DFT results

Formula; Space group; Method; Remark; Result
InGa2AlO6; C2/c; r2SCAN; -; "r2SCAN phonon thermal conductivity in the a direction at 300 K from Boltzmann transport theory 10.37 W/m-K; b-axis κl at T = 300 K obtained by solving the BTE with the r²SCAN functional 12.37 W/m-K; c-axis κ_lat at 300 K from first-principles Boltzmann transport (r²SCAN) 16.63 W/m-K; mean free path above which phonons carry half of the heat at 300 K (Boltzmann transport, r²SCAN) 118.2 nm; average lattice thermal conductivity κL at 300 K without isotope scattering (Boltzmann transport equation, r2SCAN) 13.25 W/m-K; four-phonon contribution to the total scattering rate of heat-carrying phonons at 300 K (BTE, r2SCAN) 4.0 %"
monoclinic C2TeTm2; C2/c, No. 15; r²SCAN+rVV10; "without scattering by electrons; metallic, and in good metals electrons carry most of the heat; the lattice part leaves out scattering by electrons, so may be too high"; "r2SCAN phonon thermal conductivity in the a direction at 300 K from Boltzmann transport theory 2.88 W/m-K; b-axis κl at T = 300 K obtained by solving the BTE with the r²SCAN functional 2.15 W/m-K; c-axis κ_lat at 300 K from first-principles Boltzmann transport (r²SCAN) 2.50 W/m-K; average lattice thermal conductivity κL at 300 K without isotope scattering (Boltzmann transport equation, r2SCAN) 2.59 W/m-K; maximum directional lattice thermal conductivity at 300 K from the Boltzmann transport equation with r2SCAN 3.15 W/m-K"